With r2SCAN with HSE06 band edges, we obtain for crystalline NiRu/a-ZrO₂, with 4.5 O/nm² at the interface (remark: a learned potential made the glass; doubtful) a p-SBH of 2.816 eV.

With r2SCAN+SOC, we obtain for VRhPt in C2/m a MCA constant of 0.59 MJ/m³ and an E_MCA of 0.16 meV per magnetic atom.

Calculations on Na₅OsO₄N in Cmcm, #63 with DFT (r2SCAN) yield an energy spacing of the two uppermost valence bands of 0.00 eV.

With MS2, we obtain for intermetallic Y₃Zn in P4/mmm, #123 a computed E_gap of 0.00 eV.